DFT results

MgCu2SnSe4 (space group C2/m)
functional: GGA-PBE
conventional cell volume (16 atoms): 337.1 Å³
volume per atom: 21.07 Å³

Hf2TaIr (space group P4/mmm)
functional: SevenNet-l3i5 (machine-learned potential)
remark: doubtful: it relaxed to a cell whose proportions differ from the given one's by over 8%
volume of the unit cell (4 atoms): 76.09 Å³